Computed values

Y₂Ti₂Si₂C (I4/mmm) by r2SCAN meta-GGA => real dielectric function ε_1(633 nm) 6.6, absorptive part ε_2 of the complex permittivity for 633 nm light 20
SrRh₄As₁₂ (Im-3) by r2SCAN meta-GGA => real dielectric function ε_1(633 nm) 23, absorptive part ε_2 of the complex permittivity for 633 nm light 11
Nb₂IrS₆ (C2/m) by r2SCAN+rVV10 => real dielectric function ε_1(633 nm) 11, absorptive part ε_2 of the complex permittivity for 633 nm light 4.1
NiCuGaAl (F-43m) by r2SCAN meta-GGA => real dielectric function ε_1(633 nm) 5.1, absorptive part ε_2 of the complex permittivity for 633 nm light 27
Sc6RuGa5 (Cmmm) by r2SCAN meta-GGA => real dielectric function ε_1(633 nm) 0.10, absorptive part ε_2 of the complex permittivity for 633 nm light 25
Ca₂Rh₄Ga₃Sn (P-4m2) by r2SCAN meta-GGA => real dielectric function ε_1(633 nm) -6.2, absorptive part ε_2 of the complex permittivity for 633 nm light 17
NaAg2F4 (I41/amd) by r2SCAN meta-GGA => real dielectric function ε_1(633 nm) 2.7, absorptive part ε_2 of the complex permittivity for 633 nm light 0.26
SrNi₃Ga₂ (P6/mmm) by r2SCAN meta-GGA => real dielectric function ε_1(633 nm) -9.3, absorptive part ε_2 of the complex permittivity for 633 nm light 9.6
W₄Pt₅Cu (P4/mmm) by r2SCAN meta-GGA => real dielectric function ε_1(633 nm) -1.1, absorptive part ε_2 of the complex permittivity for 633 nm light 27
CoNi₈ (I4/mmm) by r2SCAN meta-GGA => real dielectric function ε_1(633 nm) -13, absorptive part ε_2 of the complex permittivity for 633 nm light 23
CoPd6Cu (P4/mmm) by r2SCAN meta-GGA => real dielectric function ε_1(633 nm) -15, absorptive part ε_2 of the complex permittivity for 633 nm light 21
Pt2RhS6 (C2/m) by r2SCAN+rVV10 => real dielectric function ε_1(633 nm) 12, absorptive part ε_2 of the complex permittivity for 633 nm light 9.0
VMoB₂ (Pmc2₁) by r2SCAN meta-GGA => real dielectric function ε_1(633 nm) -1.4, absorptive part ε_2 of the complex permittivity for 633 nm light 20
Y₄GaC₂S (P-6m2) by r2SCAN meta-GGA => real dielectric function ε_1(633 nm) 4.2, absorptive part ε_2 of the complex permittivity for 633 nm light 11
Tc₂N (P6₃/mmc) by r2SCAN meta-GGA => real dielectric function ε_1(633 nm) 15, absorptive part ε_2 of the complex permittivity for 633 nm light 26
Y3CuAl3Ge2 (P-62m) by r2SCAN meta-GGA => real dielectric function ε_1(633 nm) 1.6, absorptive part ε_2 of the complex permittivity for 633 nm light 27
BaAgAs₂ (Cmcm) by r2SCAN+rVV10 => real dielectric function ε_1(633 nm) 2.6, absorptive part ε_2 of the complex permittivity for 633 nm light 5.0
ordered Mg₀.₅Zn₀.₅Pt (Cmmm) by r2SCAN meta-GGA => real dielectric function ε_1(633 nm) -7.5, absorptive part ε_2 of the complex permittivity for 633 nm light 16
BiIrTe (P2₁/c) by r2SCAN+rVV10 => real dielectric function ε_1(633 nm) 19, absorptive part ε_2 of the complex permittivity for 633 nm light 22
Y₂Ir₃PdGa₄ (P-4m2) by r2SCAN meta-GGA => real dielectric function ε_1(633 nm) -1.0, absorptive part ε_2 of the complex permittivity for 633 nm light 17
La₃Ir₂Pd₂Sn₄ (Immm) by r2SCAN meta-GGA => real dielectric function ε_1(633 nm) 3.5, absorptive part ε_2 of the complex permittivity for 633 nm light 15
SrPdZnSb2 (P4/nmm) by r2SCAN meta-GGA => real dielectric function ε_1(633 nm) 6.2, absorptive part ε_2 of the complex permittivity for 633 nm light 11
BaPd₂GeSb (P4/nmm) by r2SCAN meta-GGA => real dielectric function ε_1(633 nm) -7.5, absorptive part ε_2 of the complex permittivity for 633 nm light 8.7
CaHfSb (P4/nmm) by r2SCAN+rVV10 => real dielectric function ε_1(633 nm) 1.2, absorptive part ε_2 of the complex permittivity for 633 nm light 12